Simulation summary

Task: estimate the r2SCAN+rVV10 with HSE06 band edges result for Sb on Ga's site in Ga7AlSb8 [F-43m] (site 4a at 0 0 0, in the growth that favours it most) (remark: further charges may be stable).
Answer: formation energy with Fermi level in mid gap 1.52 eV

Task: estimate the r2SCAN+rVV10 result for BaSe4SnSr2 [Imma].
Answer: hole mass (along b) 0.68 m_e, hole mass (along a) 1.4 m_e and hole mass (along c) 4.2 m_e

Q: What does r2SCAN+rVV10 give for Ag2Cl6F [C2/c]?
A: The resistivity times mean free path along worst axis is 203 ×10⁻¹⁶ Ω m².

Task: estimate the r2SCAN+rVV10 result for a (0001) slab of Sn3Te4 [R-3m] (terminated by Te over Sn).
Answer: cleavage energy 21.6 meV/Å² and tensile surface stress averaged over directions 0.1 N/m